When rubidium tetrachlorocuprate(II) (Rb₂CuCl₄) (I4/mmm, No. 139) is calculated with r2SCAN+rVV10, the cell volume V is 375.9 Å³ and the number of atoms in the cell is 14. We ran r2SCAN on Sr₁₉O₁₈(O₂)₂ (P4/mmm, No. 123) and found that its volume of the conventional unit cell is 688.0 Å³, its number of formula units Z is 1 and its volume per atom is 16.78 Å³. We ran r2SCAN on Tb₃Te₄ (Pbam, No. 55) and found that its conventional cell volume is 481.5 Å³ and its number of atoms in the cell is 14. When ScCuSi (P63/mmc) is calculated with r2SCAN, the volume of the conventional unit cell is 95.22 Å³, the number of atoms in the cell is 6 and the volume per atom is 15.87 Å³. When Sr₃Co₂O₇ (Ccce, No. 68) is calculated with r2SCAN, the unit cell volume (Z = 4) is 576.5 Å³. When VAsF (Cmmm, No. 65) is calculated with PBEsol, the cell volume V (12 atoms) is 176.8 Å³. When Bi₃O₂S₃ (I4/mmm, No. 139) is calculated with r2SCAN+rVV10, the volume of the unit cell is 657.9 Å³, the number of formula units Z is 4 and the volume per atom is 20.56 Å³. We ran optB88-vdW on BaMg₃Se₄ (P6₃/mmc, No. 194) and found that its unit cell volume (16 atoms) is 396.0 Å³. We ran LDA on wurtzite zinc monoxide (P6₃mc, No. 186) and found that its cell volume V (4 atoms) is 46.06 Å³ and its volume per atom is 11.52 Å³. When Hf₃AuN (Pm3̄m, No. 221) is calculated with r2SCAN, the volume of the unit cell is 84.32 Å³, the number of atoms in the cell is 5 and the volume per atom is 16.86 Å³. When C16H10F10KNO (P-1) is calculated with r2SCAN+rVV10, the volume of the unit cell is 840.1 Å³ and the number of atoms in the cell is 78. When Ba3ScHf2O9 (P-3m1) is calculated with r2SCAN, the conventional cell volume is 219.3 Å³, the number of atoms in the cell is 15 and the volume per atom is 14.62 Å³. When divanadium pentoxide (V₂O₅) (C2/m, No. 12) is calculated with r2SCAN+U, the unit cell volume (Z = 8) is 810.9 Å³ and the volume per atom is 14.48 Å³. When In₅As₄Sb (I4̄m2, No. 119) is calculated with r2SCAN+D3(BJ)-ATM, the unit cell volume is 588.7 Å³ and the number of formula units Z is 2. When Y3Pt2Ga (P4/mmm) is calculated with r2SCAN, the cell volume is 130.8 Å³ and the number of atoms in the cell is 6. We ran PET-MAD-S 1.6 (machine-learned potential) on AlBN₂ (R3m, No. 160) and found that its cell volume V (hexagonal axes) is 97.98 Å³ and its number of atoms in the cell is 12.